Calculated properties

Compound; Symmetry; System; Theory; Result
CuMg2InS4; No. 31; temperature: 300, grain: 20; Boltzmann equation in r2SCAN+rVV10; "directionally averaged lattice thermal conductivity κ_L at 300 K from the r2SCAN phonon BTE 6.33 W m-1 K-1; worst-direction phonon thermal conductivity k_ph at 300 K (Boltzmann transport, r2SCAN) 5.42 W m-1 K-1; κ_ph anisotropy ratio (max/min, 300 K, r2SCAN-BTE) 1.30; mean phonon Γ/ω at 300 K (r2SCAN BTE) 2.07 %; relative coherence contribution to the lattice thermal conductivity at 300 K (BTE, r2SCAN) 2.81 %; mean phonon thermal conductivity κ_ph at 300 K and 20 nm grain size calculated using r2SCAN with van der Waals corrections 1.69 W m-1 K-1"
Ag2MgGeTe4; No. 121; temperature: 300; Boltzmann equation in r2SCAN; "directionally averaged lattice thermal conductivity κ_L at 300 K from the r2SCAN phonon BTE 1.13 W m-1 K-1; worst-direction phonon thermal conductivity k_ph at 300 K (Boltzmann transport, r2SCAN) 0.88 W m-1 K-1; κ_ph anisotropy ratio (max/min, 300 K, r2SCAN-BTE) 1.41; mean phonon Γ/ω at 300 K (r2SCAN BTE) 4.28 %; relative coherence contribution to the lattice thermal conductivity at 300 K (BTE, r2SCAN) 8.48 %"
ZrSn2O6; No. 65; temperature: 300; Boltzmann equation in r2SCAN; "directionally averaged lattice thermal conductivity κ_L at 300 K from the r2SCAN phonon BTE 27.10 W m-1 K-1; smallest principal value of the lattice thermal conductivity tensor at 300 K calculated with the r²SCAN functional 22.0 W m-1 K-1; κ_ph anisotropy ratio (max/min, 300 K, r2SCAN-BTE) 1.69; mean phonon Γ/ω at 300 K (r2SCAN BTE) 1.10 %"
SrMg3SiN4; No. 8; temperature: 300, grain: 20; Boltzmann equation in r2SCAN; "directionally averaged lattice thermal conductivity κ_L at 300 K from the r2SCAN phonon BTE 9.60 W m-1 K-1; worst-direction phonon thermal conductivity k_ph at 300 K (Boltzmann transport, r2SCAN) 6.65 W m-1 K-1; κ_ph anisotropy ratio (max/min, 300 K, r2SCAN-BTE) 2.05; mean phonon Γ/ω at 300 K (r2SCAN BTE) 1.24 %; relative coherence contribution to the lattice thermal conductivity at 300 K (BTE, r2SCAN) 2.62 %; mean phonon thermal conductivity κ_ph at 300 K and 20 nm grain size calculated with the r2SCAN functional 4.05 W m-1 K-1"